{"formula": "hexagonal V3SnC2", "sg": "P63/mmc", "xc": "PET-MAD-S 1.6 (machine-learned potential)", "C44 [GPa]": 97.56, "isotropic Poisson ratio (VRH)": 0.244, "v_L (polycrystal) [km/s]": 6.772, "transverse sound velocity v_t of the polycrystalline aggregate [km/s]": 3.943, "Debye characteristic temperature from elastic data [K]": 572.2}